Calculated properties

## Rb2NaP [P63/mmc]
DFT-r2SCAN results
volume of the conventional unit cell (8 atoms): 271.1 Å³

## Zr3Mn2Cu [Cmmm, #65]
DFT-r2SCAN results
volume of the conventional unit cell: 197.2 Å³
number of atoms in the cell: 12
volume per atom: 16.43 Å³

## Si2GeSn [P-4m2, #115]
GFN1-xTB (tight binding) results
volume of the conventional unit cell: 99.79 Å³
number of formula units Z: 1
volume per atom: 24.95 Å³

## ScZrGa [I4mm, #107]
DFT-r2SCAN results
volume of the conventional unit cell (6 atoms): 123.2 Å³